[DFT-r2SCAN] TaCoSi (space group Pnma): bulk elastic modulus = 253 GPa
[DFT-r2SCAN] SrTa2O6 (space group P4/mmm): hull distance = 27 meV/atom, cohesive energy (E_coh) = 7.13 eV/atom, density = 7.35 g/cm3, formation enthalpy with spin-orbit coupling = -3.266 eV/atom
[DFT-r2SCAN] Ba6Cd2In (space group Fmmm): Ba-5d N(EF) per eV per Ba atom = 0.84, Cd-4d N(EF) per eV per Cd atom = 0.009, In-5s N(EF) per eV per In atom = 0.042, In-5p N(EF) per eV per In atom = 0.60
[DFT-r2SCAN] TaNb2Co9 (space group R-3m): bulk elastic modulus = 243 GPa
[r2SCAN + spin-orbit coupling] NaMgVCl6 (space group P-31c): V orbital magnetic moment (spin quantization axis along c) = -0.020 μB, orbital magnetic moment of vanadium with spins along [1 −1 0] = -0.037 μB
[DFT-r2SCAN] Ca3 N3 Ta1 (space group #63): electron polaron coupling constant α = 1.40, electron polaron binding energy = 68 meV, αh = 1.94, Eb (hole polaron) = 97 meV, average ħω_LO = 46 meV
[DFT-r2SCAN] SrAu2Ga2 (space group I4/mmm): ΔEf = -0.6 eV/atom
[PET-OMat-S (machine-learned potential)] Hf2 In1 Mo1 (space group #123), P = 6 GPa: lowest zone-centre optic mode frequency (negative when imaginary) = 91.68 1/cm
[DFT-r2SCAN] SrSc2HfO6 (space group P4/mmm): ΔEf = -3.1 eV/atom
[G0W0 from r2SCAN] cubic BaZrO3 (space group #221), r²SCAN-relaxed geometry: calculated bandgap energy = 5.1 eV; vs experimental value: band gap = 5.3 eV (cubic perovskite)
[r2SCAN+rVV10] P-4m2 AlGaAs2(112) [zincblende (110)] on F-43m DyNiSb(110): ideal work of separation = 1.39 J/m^2, shortest interfacial contact distance = 2.37 Å, potential step due to the interface dipole = 0.98 eV
[DFT-r2SCAN] tetragonal BaCu2S2: electronic dielectric permittivity εel (r2SCAN meta-GGA) = 8.40
[DFT (LDA)] Cu3Au-type Pt3Sn: density of states within about 0.2 eV of the Fermi energy = 0.312 states/eV per atom, average Fermi velocity = 3.043 10⁵ m/s
[r2SCAN+rVV10 with HSE06 band edges] S9 Sb8 Se3 (space group #2), selenium-on-sulfur antisite defect, Wyckoff site 2i, x = 0.06, y = 0.06, z = 0.38: (2+/0) defect level above the top of the valence band = 0.09 eV, (2+/0) defect level below the bottom of the conduction band = 1.59 eV, (0/2-) defect level above the top of the valence band = 1.47 eV, (0/2-) defect level below the bottom of the conduction band = 0.21 eV
[DFT-PBEsol] Cd1 K2 Si1 Te4 (space group #121): CBM effective mass = 0.33 mₑ
[r2SCAN shifted to the HSE06 gap] In1 Ni2 Sb1 Zr2 (space group #6): calculated onset–gap separation (E_onset − E_gap) = 0.16 eV, photon energy at which the direct absorption coefficient reaches 10 μm⁻¹ = 1.19 eV, α at 589 nm (direct transitions only) = 43 per μm, ideal PCE at 0.5 μm absorber thickness (direct transitions only) = 7.1 %
[r2SCAN with HSE06 band edges] tetragonal scheelite BiVO4 (space group I41/a), interstitial V (remark: further charges may be stable): (+/0) defect level above the top of the valence band = 2.63 eV, (0/-) defect level above the top of the valence band = 2.67 eV, (0/-) defect level below the bottom of the conduction band = 0.62 eV
[DFT-r2SCAN] zinc-blende CdTe, diffusion of cadmium-site sodium via cadmium vacancies, q = -3 (remark: The guest and the vacancy have formal charges of one sign, so they may repel, and be kept together only by the definition; In r2SCAN a form with the empty site further from the guest, or the host further rearranged, lies up to 0.2 eV below the lowest compact form): Em (3D) = 0.95 eV
[r2SCAN + spin-orbit coupling] BaZn3ScGaO7 (space group P63mc), electrons: thermopower at 600 K for a doping level of 1e+18 cm⁻³ = -448 uV/K, thermopower at 600 K for a doping level of 1e+19 cm⁻³ = -255 uV/K, thermopower at 600 K for a doping level of 1e+20 cm⁻³ = -94 uV/K
[DFT-PBEsol] La3 Sn1 Zn2 (space group #123): cell volume per atom = 26 Å^3/atom
[DFT-r2SCAN] Fe5 Ti1 Zr4 (space group #123): magnetization M = 0.4 Bohr magnetons per atom
[DFT-r2SCAN] Ag3 Pd1 Sr4 (space group #25): optical absorption per unit volume of a small spherical particle in water between 400 and 700 nm = 37 μm²/μm³, optical absorption per unit volume of a small spherical particle in water between 700 and 1350 nm = 8.4 μm²/μm³
[r2SCAN+rVV10] spinel Lu2CdSe4, 300 K: 50% thermal conductivity accumulation frequency at 100 nm grain size = 35 1/cm, 90% thermal conductivity accumulation frequency at 100 nm grain size = 105 1/cm
[N12] Ti2MoC2Si (space group P63mc): cell volume per atom = 11 Å^3/atom
[r2SCAN+rVV10 with HSE06 band edges] P-4m2 CdZnTe2(100) [zincblende (110)] on P63mc BeO(10-10): valence band offset ΔEv (positive if lower in BeO) = 3.49 eV, conduction band offset ΔEc (positive if lower in BeO) = -4.58 eV
[DFT-r2SCAN] La3Co2Al3 (space group Cmcm), (113) surface: specific surface energy = 1.1 J/m^2
[r2SCAN + spin-orbit coupling] Ba2 Cu2 S3 (space group #12) (remark: The undoped crystal's own electrons and holes change the coefficient by 10 μV/K or more up to 10¹⁸ per cm³ at 600 K and up to 10¹⁹ at 900 K, and the second set's often at heavier doping and lower temperature too. Those values, of which some even have their sign reversed, hang on the gap, and on giving electrons and holes the same relaxation time. r2SCAN usually makes a gap too narrow. HSE06 gives these bands a gap of 1.49 eV): intrinsic Seebeck coefficient at 600 K = -348 uV/K, intrinsic Seebeck coefficient at 900 K = -251 uV/K
[DFT-r2SCAN] Ga4 Ge2 Rh1 Sr1 (space group #123): unscreened free-carrier plasma energy ħω_p = 4.37 eV, minimum principal-axis bare plasma energy ħω_p,min = 3.76 eV, ħω of the lowest plasmon = 14.38 eV, Q_LSP (−ε′/ε″) at 633 nm = 0.05, opaque-surface solar absorptance α_sol = 40 %, luminous transmittance of a 10 nm thick film = 21 %
[DFT-r2SCAN] As3 Ni4 Sn1 (space group #44): EFG tensor eigenvalue Vzz for Sn = 7.07 ×10²¹ V/m², EFG asymmetry parameter η at the Sn site = 0.89
[DFT-r2SCAN] Mn8 N1 (110) (space group #139), terminated by Mn over 2 Mn: E_vac − EF = 4.3 eV
[DFT-r2SCAN] Ge1 Si2 Ta5 (space group #140): electron occupation of the 3p subshell per silicon atom = 2.9, normalized first moment of the occupied Si 3p projected density of states about EF = -4.67 eV
[DFT-r2SCAN] Ga1 Mg1 O4 Rh1 (space group #91): average phonon frequency of the Mg atoms = 337 1/cm, average phonon frequency of the Ga atoms = 236 1/cm, average phonon frequency of the Rh atoms = 267 1/cm, average phonon frequency of the O atoms = 487 1/cm